Q: What does MS2 give for CoNi2Zn in P4/mmm?
A: The unit cell volume (Z = 1) is 43.84 Å³.

Task: estimate the EAM (force field) result for MgPd5 in Cmmm.
Answer: unit cell volume 187.0 Å³ and number of atoms in the cell 12

Task: estimate the PET-OMat-S (machine-learned potential) result for stannite Cu2CdSnSe4 in I-42m.
Answer: unit cell volume 405.3 Å³ and number of formula units Z 2

Q: What does MACE-MPA-0 (machine-learned potential) give for Pb2GaSbO6 in P4/mmm?
A: The unit cell volume is 131.7 Å³, the number of formula units Z is 1 and the volume per atom is 13.17 Å³.